Computed values

With AM05, we obtain for GaBr$_2$I (P6$_3$/mmc, No. 194) a hole eff. mass (directional harmonic avg.) of 1.239 m_e.
With r2SCAN+rVV10, we obtain for Sn$_3$Sb$_4$ (R-3m, No. 166) an E$_f$ of 0.0 eV atom⁻¹.
Calculations on Bi$_2$Sc$_3$Te (C2/m, No. 12) with r2SCAN+rVV10 yield a N(E$_F$) with SOC of 0.40 per eV per atom.
With r²SCAN, we obtain for PtCoSc$_2$ (Fm-3m, No. 225) a scandium 3d density of states at the Fermi energy per eV per scandium atom of 0.31, a cobalt 3d density of states at the Fermi energy per eV per cobalt atom of 0.097 and a platinum 5d density of states at the Fermi energy per eV per platinum atom of 0.073.
Calculations on SrPb$_2$S$_3$ (Immm, No. 71) with LDA yield a cell volume per atom of 25 Å3/atom.
Calculations on SnSi$_6$C$_7$ (I-4m2, No. 119) with rev-vdW-DF2 (remark: doubtful: it includes the strain energy of another functional's geometry) yield an E$_f$ of -0.1 eV atom⁻¹.
Calculations on PtNi$_3$ (C2/m, No. 12) with r²SCAN yield a mean net atomic charge of Ni from Bader analysis of 0.20 e and a mean net atomic charge of Pt from Bader analysis of -0.59 e.
With r2SCAN with HSE06 band edges, we obtain for NbCrN/β-Ga$_2$O$_3$ (100) (remark: this method failed its lab check) a Schottky barrier to the conduction band of 0.80 eV and a Schottky barrier to the valence band of 3.39 eV.
With PBEsol, we obtain for SnB$_2$TiSe$_6$ (R-3, No. 148) a Voigt–Reuss–Hill shear modulus of 22.06 GPa, a VRH Young's modulus of 57.59 GPa, a C11 of 106.3 GPa, a C12 of 42.85 GPa and a C13 of 36.13 GPa.
With r²SCAN, we obtain for V$_5$S$_8$ (C2/m, No. 12) an energy above the hull (EAH) of 0.0 meV/atom, a cohesive energy E$_c$ of 4.81 eV atom⁻¹ and a mass per unit volume of 3.76 g/cc. In the lab, V5S8 (C2/m) shows a density of 3.9 g/cm³ (single crystal, F2/m setting, measured density).
With PBEsol, we obtain for NiPd4Se (Cmmm) an E$_f$ of -0.1 eV atom⁻¹.
Calculations on Ga$_3$Co$_2$Ti$_3$ (P-62m, No. 189) with HSEsol yield an electronic DOS in a window of about ±0.2 eV centered on the Fermi energy of 0.198 states/eV per atom.
Calculations on alpha-CdP$_2$ (at a temperature of 600 K) with r²SCAN yield a κ$_{lat}$ of 4.2 W/m·K, an isotopically pure lattice thermal conductivity of 4.2 W/m·K, a lattice thermal conductivity at a grain size of 100 nm of 1.8 W/m·K, a phonon thermal diffusivity D$_{ph}$ of 2.4 mm²/s, an isochoric heat capacity Cv of 1.71 MJ/(m³ K) and a heat-capacity-weighted anharmonic phonon linewidth as a percentage of frequency of 2.5.
With BEEF-vdW, we obtain for AuAgTi (I4mm, No. 107) a magnetic moment of 0.2 μ_B/atom.
With r²SCAN, we obtain for the (221) surface of MnFeGa2 (P4/mmm) a surface energy γ of 1.5 J m-2.
Calculations on GaZnAgTe$_3$ (Cm, No. 8) with r2SCAN+rVV10 yield a magnetic moment of 0.0 μ_B/atom.